Task: estimate the r2SCAN meta-GGA result for rhombohedral Sr3VPO8 [R3m].
Answer: conventional cell volume (hexagonal axes, Z = 3) 524.2 Å³

Task: estimate the r2SCAN meta-GGA result for LaRhPO [P4/nmm].
Answer: conventional cell volume 139.8 Å³, number of formula units Z 2 and volume per atom 17.47 Å³

Q: What does r2SCAN meta-GGA give for monoclinic Hf2Ti2MoSn3 [C2/m]?
A: The conventional cell volume is 627.5 Å³, the number of atoms in the cell is 32 and the volume per atom is 19.61 Å³.

Task: estimate the r2SCAN+rVV10 result for monoclinic GeTe2 [P21/c].
Answer: conventional cell volume 406.4 Å³, number of atoms in the cell 12 and volume per atom 33.87 Å³

Task: estimate the PET-OMat-S (machine-learned potential) result for Ru3Ge [P63/mmc].
Answer: conventional cell volume 112.5 Å³ and number of atoms in the cell 8

Q: What does PET-OMat-S (machine-learned potential) give for monoclinic Zr2Ti2CoPt [C2/m]?
A: The conventional cell volume is 206.1 Å³, the number of atoms in the cell is 12 and the volume per atom is 17.17 Å³.

Task: estimate the SevenNet-l3i5 (machine-learned potential) result for A15 Ta3Au.
Answer: conventional cell volume (Z = 2) 144.5 Å³

Task: estimate the PET-MAD-S 1.6 (machine-learned potential) result for monoclinic CsHBrI [Pm].
Answer: conventional cell volume 171.5 Å³ and number of formula units Z 1

Task: estimate the r2SCAN meta-GGA result for tetragonal Ca2Ag2SiO5 [P4/nbm].
Answer: conventional cell volume 282.2 Å³ and number of formula units Z 2

Task: estimate the PET-MAD-S 1.6 (machine-learned potential) result for Ti2Ga3N5 [Imm2].
Answer: conventional cell volume (Z = 2) 234.8 Å³

Task: estimate the r2SCAN meta-GGA result for zinc-blende GeSi.
Answer: conventional cell volume 170.7 Å³ and number of atoms in the cell 8

Q: What does PBEsol+D3(BJ) give for CaF2 [P42/mnm]?
A: The conventional cell volume is 92.81 Å³ and the number of formula units Z is 2.

Q: What does MACE-MPA-0 (machine-learned potential) give for orthorhombic AgZn2GaS4 [Aem2]?
A: The conventional cell volume (Z = 4) is 680.0 Å³ and the volume per atom is 21.25 Å³.

Task: estimate the r2SCAN meta-GGA result for Pt10CuAg [Cm].
Answer: conventional cell volume (Z = 2) 366.5 Å³ and volume per atom 15.27 Å³

Q: What does r2SCAN+rVV10 give for Sc2TaN3 [Pnma]?
A: The conventional cell volume is 259.9 Å³ and the number of atoms in the cell is 24.

Q: What does r2SCAN meta-GGA give for hexagonal RaCa2 [P63/mmc]?
A: The conventional cell volume (12 atoms) is 660.8 Å³ and the volume per atom is 55.07 Å³.